rhombohedral ZnHg3S2Te2 (space group R3m) was studied in PET-MAD-S 1.6 (machine-learned potential), where its conventional cell volume (hexagonal axes) equals 694.4 Å³ and its number of formula units Z equals 3. Within r2SCAN+U, BaFe2(P2O7)F2 (space group Pmmn) is found to have a cell volume (28 atoms) of 374.9 Å³. Within DFT-r2SCAN, Cs2LiRhF6 (space group Fm-3m) is found to have a conventional cell volume (40 atoms) of 623.8 Å³. triclinic C28H24N2O4S4 (space group P-1) was studied in rVV10 (remark: doubtful: the cell isn't fully relaxed), where its unit cell volume equals 621.7 Å³ and its number of formula units Z equals 1.